When hexagonal GaInS3 (space group No. 169) is calculated with r2SCAN+rVV10, the electron effective mass for density of states calculations is 0.26 m0, the m*_DOS,h is 7.11 m0, the smallest splitting between the lowest and next conduction bands near the conduction band minimum is 0.34 eV, the minimum directional electron effective mass is 0.25 m0, the maximum directional electron effective mass is 0.27 m0 and the energy of the lowest opposite-spin conduction state above the conduction band minimum is 0.00 eV.
When I4/mcm CuAl2(110) on Fd-3m C(100) is calculated with r2SCAN+rVV10 (remark: this method failed a lab check: work of separation), the ideal work of separation (W_sep) is 3.21 J/m^2.
When ruthenium aluminide on top of zinc selenide (110) is calculated with r2SCAN with HSE06 band edges (remark: this method failed a lab check: a barrier's change between two contacts on one III–V crystal; this method failed a lab check: a barrier's change between two nitrides or other such compounds on Si or Ge), the Schottky barrier height for electrons is 1.19 eV and the Schottky barrier height for holes is 1.10 eV.
We ran r2SCAN+rVV10 on monoclinic AlBaBiSe4 (space group No. 11) and found that its electron mass parallel to the b-axis is 0.41 m0, its me* (⊥ ab) is 1.1 m0 and its electron effective mass along a is 1.8 m0.
When Co2Pt2Cu5 (space group Imm2) is calculated with MACE-MPA-0 (machine-learned potential), the formation energy from the elements is 0.00 eV per atom.
When CaH2P2O7 (space group C2/c) is calculated with HSE06, the theoretical energy band gap is 7.70 eV.
We ran r2SCAN shifted to the HSE06 gap on Li3Sm2TmSe6 (space group C2/m) and found that its refractive index n for 589 nm light polarised normal to (001) is 2.56, its refractive index at 589 nm for light polarized along a is 2.71 and its refractive index at 589 nm for light polarized along b is 2.71.
We ran r2SCAN on cubic GaLi2Pd (space group No. 216) and found that its atomic volume is 13.8 Å3/atom.
When the hydrogen interstitial (H_{i}) in tetragonal AgAlTe4Zn2 (space group No. 121) (in the growth that favours it most) is calculated with r2SCAN+rVV10 with HSE06 band edges, the formation energy at the VBM for charge state +1 is 1.10 eV and the formation energy at the VBM for charge state -1 is 2.90 eV.
When Ti4CuGa (space group Cmmm) is calculated with r2SCAN, the resistivity × MFP, worst axis is 16.0 ×10⁻¹⁶ Ω m².
When the barium vacancy (V_{Ba}) in monoclinic BaCa5Te6 (space group No. 12) (in the growth that favours it most) is calculated with r2SCAN+rVV10 with HSE06 band edges, the formation energy at the VBM for charge state +2 is 1.46 eV, the formation energy at the VBM for charge state -1 is 2.37 eV and the formation energy at the VBM for charge state -2 is 2.86 eV.
We ran HSE06 on orthorhombic Ca2Ga4PdPtSn2 (space group No. 38) and found that its bulk modulus K is 72 GPa.
When orthorhombic InLaNi4 (space group No. 65) is calculated with r2SCAN, the magnitude of the In quadrupole coupling constant is 231 MHz and the highest ν_NQR(In) is 38.4 MHz.
We ran HSE06 + SOC on positive charge carriers (holes) in triclinic C4H5AgN4S2 (space group No. 2) and found that its Seebeck coefficient α for a doping density of 1e+18/cm³ at 300 K is 675 uV/K, its Seebeck coefficient α for a doping density of 1e+19/cm³ at 300 K is 477 uV/K, its Seebeck coefficient α for a doping density of 1e+20/cm³ at 300 K is 279 uV/K and its Seebeck coefficient α for a doping density of 1e+21/cm³ at 300 K is 86 uV/K.
We ran r2SCAN on EuIn (space group P4/mmm) and found that its shear modulus G is 20.6 GPa, its E is 52.2 GPa, its Poisson ratio (ν) is 0.27, its ρ_calc is 7.25 g/cm^3, its bulk modulus B is 37.3 GPa and its universal elastic anisotropy (AU) is 3.0.
We ran r2SCAN+U shifted to the HSE06 gap on trigonal Br6CaLiU (space group No. 163) and found that its direct absorption edge (α = 1 μm⁻¹) is 3.18 eV, its theoretical excess of the optical onset over the energy gap is 0.01 eV, its direct absorption edge (α = 10 μm⁻¹) is 3.51 eV, its α_dir(589 nm) is 0.00 per μm and its limiting efficiency of a 0.5-micrometre-thick solar cell based on the direct absorption spectrum is 2.7 %.